Calculated properties

With DFT (r2SCAN), we obtain for Sc₂YO₄ [Cmcm, orthorhombic] a magnetic moment of 0.00 μB per formula unit. With DFT (r2SCAN), we obtain for FeRh2Al8 [Immm] (remark: not the ground state) a total spin moment per formula unit of 1.37 μB. With r2SCAN+rVV10, we obtain for CdAsP [Pna21] a total magnetic moment of 0.00 μB/formula unit. With DFT (PBEsol), we obtain for FeCrAs [P4/nmm, tetragonal] (remark: doubtful; another spin order may be lower) a net magnetic moment of 0.95 μB/formula unit. With DFT (r2SCAN), we obtain for YCd3 [Cmcm] a magnetic moment per formula unit of 0.00 μB. With r2SCAN+rVV10, we obtain for As₁₆S₁₇ [P1, triclinic] a net magnetic moment of 0.00 μB/formula unit. With r2SCAN+U, we obtain for FeCsO₂ [Pbca, orthorhombic] a net magnetisation of 0.00 μB per formula unit. With DFT (r2SCAN), we obtain for Pd₅KGe₃ [Cmcm, orthorhombic] a magnetic moment of 0.00 μB per formula unit. With DFT (r2SCAN), we obtain for BeAg₂SiO₄ [I4̄, tetragonal] a total magnetic moment of 0.00 μB per formula unit. With r2SCAN+rVV10, we obtain for dimercury(I) monofluorophosphate [Ibam, orthorhombic] a net magnetic moment of 0.00 μB per formula unit. Calculations on MoNbSr₂O₆ [I4/m, tetragonal] with DFT (r2SCAN) yield a magnetic moment of 0.00 μB per formula unit. Calculations on BeLiNaCl₄ [I4̄, tetragonal] with DFT (PBE) yield a net magnetic moment of 0.00 μB/formula unit. With DFT (PBEsol), we obtain for In₄PdCe [Cmcm, orthorhombic] (remark: other calculations of this phase find no net moment) a total spin moment of 0.82 μB per formula unit. Calculations on A15 OsMo₃ [Pm3̄n, cubic] with DFT (r2SCAN) yield a total spin moment of 0.00 μB per formula unit. Calculations on Pd₃MnB₂C₂ [P6̄m2, hexagonal] with DFT (LDA) (remark: another spin order may be lower) yield a total magnetic moment per formula unit of 1.48 μB. With DFT (r2SCAN), we obtain for TaYEu₂O₆ [R3̄, rhombohedral] (remark: the magnetic order is undecided) a net moment of 0.00 μB/formula unit.